{"formula": "K3As", "sg": "P63/mmc, no. 194", "measured": "density = 2.14 g/cm³", "xc": "r²SCAN+rVV10", "E_hull [meV atom⁻¹]": 0.0, "crystal binding energy relative to isolated atoms [eV/atom]": 1.93, "density ρ [g/cm³]": 2.19}
{"formula": "Ba2MnSe3", "sg": "Cmcm, no. 63", "xc": "r²SCAN+rVV10", "E_hull [meV atom⁻¹]": 79, "crystal binding energy relative to isolated atoms [eV/atom]": 4.53, "density ρ [g/cm³]": 4.87}
{"formula": "CsGeAt3", "sg": "R3m", "xc": "r²SCAN+rVV10", "E_hull [meV atom⁻¹]": 0.0, "density ρ [g/cm³]": 6.14, "formation energy per atom including spin-orbit coupling [eV/atom]": -0.659}
{"formula": "PbSnIBr3", "sg": "Cmcm, no. 63", "xc": "r²SCAN+rVV10", "E_hull [meV atom⁻¹]": 76, "crystal binding energy relative to isolated atoms [eV/atom]": 2.87, "density ρ [g/cm³]": 5.05, "formation energy per atom including spin-orbit coupling [eV/atom]": -0.743}
{"formula": "K4BaNp3O12", "sg": "Im-3m, no. 229", "xc": "r²SCAN", "E_hull [meV atom⁻¹]": 41, "crystal binding energy relative to isolated atoms [eV/atom]": 5.48, "density ρ [g/cm³]": 5.91, "formation energy per atom including spin-orbit coupling [eV/atom]": -2.885}
{"formula": "Cr(BF4)Cl", "sg": "C2/m, no. 12", "xc": "r²SCAN+U+rVV10", "E_hull [meV atom⁻¹]": 29, "density ρ [g/cm³]": 2.80}
{"formula": "La6TcBr10", "sg": "P-1, no. 2", "xc": "r²SCAN+rVV10", "E_hull [meV atom⁻¹]": 0.0, "crystal binding energy relative to isolated atoms [eV/atom]": 4.61, "density ρ [g/cm³]": 4.79}
{"formula": "BaNi2S3", "sg": "Cmcm, no. 63", "xc": "r²SCAN", "E_hull [meV atom⁻¹]": 66, "crystal binding energy relative to isolated atoms [eV/atom]": 4.44, "density ρ [g/cm³]": 4.65}
{"formula": "Ba3CrZr2O9", "sg": "C2/m", "xc": "r²SCAN+U", "E_hull [meV atom⁻¹]": 34, "density ρ [g/cm³]": 6.33}
{"formula": "Fe10OF19", "sg": "P1, no. 1", "xc": "r²SCAN+U", "E_hull [meV atom⁻¹]": 14, "density ρ [g/cm³]": 4.28}
{"formula": "C4H8N2O4", "sg": "Pbca, no. 61", "xc": "r²SCAN+rVV10", "E_hull [meV atom⁻¹]": 172, "crystal binding energy relative to isolated atoms [eV/atom]": 4.50, "density ρ [g/cm³]": 1.71}
{"formula": "Sc7V9O24", "sg": "P1", "xc": "r²SCAN+U", "E_hull [meV atom⁻¹]": 13, "density ρ [g/cm³]": 4.35}
{"formula": "Ba4CaZr5O15", "sg": "P4/m, no. 83", "xc": "r²SCAN", "E_hull [meV atom⁻¹]": 40, "crystal binding energy relative to isolated atoms [eV/atom]": 6.81, "density ρ [g/cm³]": 5.82}
{"formula": "Ga2TaSbO8", "sg": "Cmmm, no. 65", "xc": "r²SCAN", "E_hull [meV atom⁻¹]": 43, "crystal binding energy relative to isolated atoms [eV/atom]": 5.44, "density ρ [g/cm³]": 7.29, "formation energy per atom including spin-orbit coupling [eV/atom]": -2.195}
{"formula": "Rb2PtS2", "sg": "Cmc21, no. 36", "xc": "r²SCAN+rVV10", "E_hull [meV atom⁻¹]": 31, "crystal binding energy relative to isolated atoms [eV/atom]": 3.86, "density ρ [g/cm³]": 5.36, "formation energy per atom including spin-orbit coupling [eV/atom]": -1.064}
{"formula": "Pb3O2(SO3)", "sg": "Cmc21", "xc": "r²SCAN+rVV10", "E_hull [meV atom⁻¹]": 59, "crystal binding energy relative to isolated atoms [eV/atom]": 4.34, "density ρ [g/cm³]": 7.87, "formation energy per atom including spin-orbit coupling [eV/atom]": -1.292}